Simulation summary

According to r²SCAN+rVV10, Fr4O4Pt (I4/m, tetragonal) has a net magnetic moment of 0.2 μB/atom.

At the r²SCAN level, B3Ta4 (I-43d, cubic) shows a formation energy of -0.6 eV/atom.